Simulation summary

| compound | symmetry | expt. | functional | remark | ΔE$_{f}$ [eV atom⁻¹] |
|---|---|---|---|---|---|
| scheelite-type SrMoO4 | I41/a | formation enthalpy -369.8 kcal/mol (298 K) | r2SCAN+rVV10 | - | -2.82 |
| magnesium nickel oxide (MgNi$_{2}$O$_{4}$) | P-1 | - | r2SCAN+U | - | -1.47 |
| C$_{16}$H$_{12}$FeN$_{8}$ | C2/c | - | r2SCAN+rVV10 | - | 0.06 |
| Ti$_{3}$WIr$_{2}$ intermetallic | Cmmm | - | DFT-r2SCAN | - | -0.74 |
| potassium lithium yttrium iodide (K$_{2}$LiYI$_{6}$) | Fm-3m | - | SevenNet-0 (machine-learned potential) | - | -1.50 |
| Mg16Cd7Sb2Te23 | P1 | - | HSEsol | - | -0.78 |
| C$_{2}$HCsN$_{8}$ | Pc | - | r2SCAN+rVV10 | - | 0.01 |
| La$_{2}$CoRu$_{3}$Ga$_{4}$ intermetallic | P-4m2 | - | DFT-r2SCAN | - | -0.44 |
| CaTiSeO$_{6}$ | P312 | - | SevenNet-l3i5 (machine-learned potential) | - | -2.04 |
| ordered Hg$_{0.75}$Zn$_{0.25}$Te | I-42m | - | r2SCAN+rVV10 | - | -0.25 |
| nickel manganese telluride (NiMn$_{2}$Te$_{3}$) | P2$_{1}$/m | - | r2SCAN+rVV10 | - | -0.41 |
| magnesium chromium carbide (Mg$_{2}$Cr$_{5}$C$_{3}$) | P2$_{1}$/m | - | DFT-r2SCAN | - | 0.06 |
| MgCu$_{2}$SiTe$_{4}$ | Pmn2$_{1}$ | - | DFT-HSE06 | - | -0.41 |
| full-Heusler MnRh2Sb | Fm-3m | - | DFT-HSE06 | - | -0.72 |
| scandium iridium silver boride (ScIr$_{2}$AgB$_{2}$) | Cmmm | - | DFT-HSE06 | - | -0.33 |
| SrYAuSe3 | Pnma | - | r2SCAN+rVV10 | - | -1.69 |
| CeGa$_{4}$ intermetallic | Imma | - | DFT-r2SCAN | - | -0.47 |
| cesium potassium zinc chloride (CsK$_{3}$Zn$_{4}$Cl$_{12}$) | R32 | - | r2SCAN+rVV10 | - | -1.70 |
| AgMn3N | P-4m2 | - | MACE-MPA-0 (machine-learned potential) | doubtful | -0.12 |
| Cs2TlAgBr6 | Fm-3m | - | PBE+D3 | - | -1.05 |
| Cu16ZnGa6ZrB8S32 | C2 | - | r2SCANh | - | -0.63 |
| ScZrRh$_{2}$SbTe | P-4m2 | - | r2SCAN+rVV10 | - | -1.16 |
| ordered Bi$_{2}$Te$_{0.5}$S$_{2.5}$ | P2$_{1}$/m | - | r2SCAN+rVV10 | - | -0.41 |
| HfWCu intermetallic | P4/nmm | - | DFT-HSE06 | - | -0.08 |
| SrBaHfVO$_{6}$ | F-43m | - | TPSS | doubtful: it includes the strain energy of another functional's geometry | -3.09 |
| ordered Hg$_{0.4}$Zn$_{0.6}$O | P2$_{1}$ | - | r2SCAN+rVV10 | - | -1.10 |
| Cd5STe4 | Imm2 | - | DFT-r2SCAN | - | -0.60 |
| Cd$_{2}$Zn$_{5}$S$_{4}$Se$_{3}$ | R3m | - | PET-OMAD-S (machine-learned potential) | - | -0.68 |
| cesium barium thorium sulfide (Cs$_{2}$BaThS$_{4}$) | P2/m | - | DFT-HSE06 | - | -1.95 |
| ordered Mg$_{0.5}$Zn$_{0.5}$O | Pmmn | - | BEEF-vdW | - | -2.07 |
| SrPt$_{6}$Ga$_{4}$ intermetallic | P-6m2 | - | DFT-r2SCAN | - | -0.80 |
| La$_{2}$OSe$_{2}$ | Ibam | - | DFT-PBEsol | - | -2.58 |